Computed values

W₃NbC₂N₂ (No. 25); PET-OMat-S (machine-learned potential); unit cell volume: 85.51 Å³; number of formula units Z: 1
sperrylite (PtAs₂); RPBE; volume of the unit cell (Z = 4): 226.4 Å³
In₃BP₄ (No. 115); LDA; unit-cell volume: 165.9 Å³; number of formula units Z: 1; volume per atom: 20.74 Å³
Sn2HfTiO6 (I4mm); GGA-PBEsol; unit cell volume: 262.5 Å³; number of atoms in the cell: 20; volume per atom: 13.12 Å³
Pb₂ZrSnO₆ (No. 25); SevenNet-l3i5 (machine-learned potential); unit cell volume (Z = 1): 147.5 Å³
Ta2PtAl3 (R-3m); r²SCAN; cell volume V (hexagonal axes): 277.9 Å³; number of formula units Z: 3; volume per atom: 15.44 Å³
In2SeI4 (I4/mmm); GGA-PBEsol; conventional cell volume: 532.4 Å³; number of atoms in the cell: 14; volume per atom: 38.03 Å³
LiSb₃Te₂ (No. 164); GGA-PBEsol; unit-cell volume (6 atoms): 166.6 Å³